Simulation summary

formula, symmetry, system, functional, remark, result
orthorhombic Rb2TlI3, Immm, "ε_biax = +1.5% in the (001) plane, all other strains zero", LDA, -, strain-induced change in total energy 2.225 meV/atom; mean in-plane stress σ∥ (positive = tensile) 0.533 GPa
orthorhombic CsCuO, Cmcm, hole transport, HSE06+SOC, -, "(PF/τ)_max (300 K, abs(S) ≥ 100 μV/K) 17 ×10¹⁰ W/(m K² s)"
rhombohedral Pb4SSeTe2, R-3m, -, LDA, -, volume per atom 28.8 A^3/atom
aluminum nitride, -, Zn-vacancy pair (Zn_Al–Vac_Al), HSE06, Zn_Al–v_Al(-4) may not be converged; Zn_Al–v_Al can rearrange into a lower defect, (3-/4-) thermodynamic transition level above the valence band edge 3.51 eV; (3-/4-) thermodynamic transition level below the conduction band edge 2.09 eV
monoclinic Ti2V5Mo2, C2/m, -, r²SCAN, -, volume per atom 14.9 A^3/atom
tetragonal Sr2RuAgSi2, P-4m2, -, PBEsol, -, volume per atom 23.5 A^3/atom
rhombohedral LaCuO3, -, uniaxial [11-20] strain of -1%, PBEsol, -, theoretical electronic band gap 0.00 eV
monoclinic AuSbO2, Cc, -, r2SCAN+rVV10, -, density 10.35 g/cm3; energy above the convex hull of competing phases 96 meV/atom; cohesive energy (E_coh) 4.16 eV per atom; density of states at the Fermi level 0.08 per eV per atom
monoclinic Sc4BiSb2Se, P2/m, -, r²SCAN, -, "ħω_p (intraband, unscreened) 3.37 eV; lowest volume plasmon energy Ep 15.95 eV; αs (opaque sample) 59 %; light transmittance τv of a 10 nm layer 33 %; spectral width of the indefinite-permittivity range 0.00 eV; ⟨ε2^inter⟩ (800–2500 nm) 9.2"
C4H16Cl6N2Sn, Pnnm, -, r2SCAN+rVV10, -, average Bader volume per N atom 10.3 Å^3; average Bader volume per H atom 5.5 Å^3; average Bader volume per Sn atom 12.3 Å^3; average Bader volume per C atom 9.8 Å^3; average Bader volume per Cl atom 32.2 Å^3
rhombohedral BiNi2GaO6, R3, -3.6% equibiaxial strain in (11-20), HSE06, -, volume per atom 10.2 A^3/atom
orthorhombic MnNiGe (010) surface, -, d_slab = 7.3 Å, N12, doubtful, density of states N(E) averaged over approximately EF ± 0.2 eV 0.851 states/eV per atom
monoclinic CsTl2NbBr8, P2/m, -, r2SCAN+rVV10 shifted to the HSE06 gap, -, "refractive index at 589 nm for light polarized along c 1.84; index of refraction along b at a wavelength of 589 nm 2.02; RI (589 nm, ⊥ bc plane) 2.54"
beta-GeS2, P21/c, "S vacancy, site 4e at 0.33 0.03 0.8", r2SCAN+rVV10 with HSE06 band edges, -, ZPL for capture of a valence-band hole (initial charge state -1) 2.65 eV; relaxation energy for hole capture in charge state -1 0.70 eV; average phonon energy for hole capture in charge state -1 26 meV; lower bound to the Huang-Rhys S factor for hole capture at a centre in charge state -1 26.8; classical barrier for nonradiative hole capture in charge state -1 1.35 eV; emission peak energy for radiative hole capture in charge state -1 1.95 eV
La2BiInO7, Imma, -, r²SCAN, -, electric field gradient Vzz at Bi 28.2 ×10²¹ V/m²; asymmetry parameter of the electric field gradient at Bi 0.35; size of the Bi NMR quadrupolar coupling CQ 287 MHz; highest pure quadrupole resonance frequency of bismuth 47.4 MHz; electric field gradient Vzz at In 10.6 ×10²¹ V/m²; asymmetry parameter of the electric field gradient at In 0.85
orthorhombic MgIn2SnN4, Pmn21, -, r²SCAN, -, ΔHf -0.30 eV per atom